Computed values

According to r2SCAN, Rb2KAu3Bi2 [R-3m] has a hole effective mass (harmonic mean over directions) of 0.434 mₑ, a Voigt–Reuss–Hill shear modulus of 6.82 GPa, an aggregate Young's modulus Y (VRH) of 18.21 GPa, an elastic constant C11 of 28.21 GPa and an elastic constant C12 of 10.46 GPa.